{"formula": "C3H4N2OS", "sg": "P21/c", "xc": "r2SCAN+rVV10", "energy above hull (E_hull) [meV per atom]": 129, "cohesive energy of the solid [eV per atom]": 4.65, "density [g/cm3]": 1.74}
{"formula": "LiSbS2", "sg": "C2/c", "xc": "DFT-r2SCAN", "energy above hull (E_hull) [meV per atom]": 15, "cohesive energy of the solid [eV per atom]": 3.28, "density [g/cm3]": 3.71, "formation enthalpy with spin-orbit coupling [eV per atom]": -0.766}
{"formula": "CsCr(CO3)2", "sg": "R-3", "xc": "r2SCAN+U", "energy above hull (E_hull) [meV per atom]": 0.0, "density [g/cm3]": 3.68}
{"formula": "K2HAt", "sg": "Pnma", "xc": "r2SCAN+rVV10", "energy above hull (E_hull) [meV per atom]": 19, "density [g/cm3]": 3.71, "formation enthalpy with spin-orbit coupling [eV per atom]": -0.823}
{"formula": "Na4FeCl6F", "sg": "F-43m", "xc": "r2SCAN+U+rVV10", "energy above hull (E_hull) [meV per atom]": 155, "density [g/cm3]": 1.89}
{"formula": "Hf2O(AsO4)2", "sg": "C2/m", "xc": "DFT-r2SCAN", "energy above hull (E_hull) [meV per atom]": 0.0, "cohesive energy of the solid [eV per atom]": 5.88, "density [g/cm3]": 5.93, "formation enthalpy with spin-orbit coupling [eV per atom]": -2.489}
{"formula": "cubic Cr3B7O13Cl", "xc": "r2SCAN+U", "energy above hull (E_hull) [meV per atom]": 0.0, "density [g/cm3]": 3.55}
{"formula": "gallium antimonate (GaSbO4)", "sg": "P2_1/c", "xc": "DFT-r2SCAN", "energy above hull (E_hull) [meV per atom]": 0.0, "cohesive energy of the solid [eV per atom]": 4.59, "density [g/cm3]": 6.54, "formation enthalpy with spin-orbit coupling [eV per atom]": -1.788, "experiment": "GaSbO4 (tetragonal, P42/mnm): density = 6.57 g/cm³ (powder, from lattice parameters, X-ray density)"}
{"formula": "thallium barium plutonium fluoride TlBa2PuF8", "sg": "I-4m2", "xc": "DFT-r2SCAN", "energy above hull (E_hull) [meV per atom]": 22, "cohesive energy of the solid [eV per atom]": 5.15, "density [g/cm3]": 6.45}
{"formula": "Ba3SrTe4", "sg": "Cmmm", "xc": "r2SCAN+rVV10", "energy above hull (E_hull) [meV per atom]": 9, "cohesive energy of the solid [eV per atom]": 4.42, "density [g/cm3]": 5.03, "formation enthalpy with spin-orbit coupling [eV per atom]": -2.079}
{"formula": "orthorhombic lead manganese tungstate", "sg": "Pnma", "xc": "r2SCAN+U", "energy above hull (E_hull) [meV per atom]": 0.0, "density [g/cm3]": 9.02}
{"formula": "K2(SH)I", "sg": "P2_1/m", "xc": "r2SCAN+rVV10", "energy above hull (E_hull) [meV per atom]": 5, "cohesive energy of the solid [eV per atom]": 2.97, "density [g/cm3]": 2.59, "formation enthalpy with spin-orbit coupling [eV per atom]": -1.218}